1. Fm-3m Mg2Sn(111) on Fm-3m CaO(100): r2SCAN+rVV10 with HSE06 band edges valence band step from CaO to Mg2Sn 3.85 eV, conduction band step from CaO to Mg2Sn -1.43 eV